Calculated properties

r²SCAN gives Al on Hf's site next to S on O's site in monoclinic HfO2 (space group P21/c) (remark: Al_Hf–S_O(+7) has rearranged away from the named sites; the host may rearrange around Al_Hf–S_O(+7); Al_Hf–S_O(+7) may not be converged; the host may rearrange around Al_Hf–S_O(+5); Al_Hf–S_O(+5) may not be converged; a level of Al_Hf–S_O may be missing) a (7+/5+) thermodynamic transition level above the valence band edge of -0.22 eV.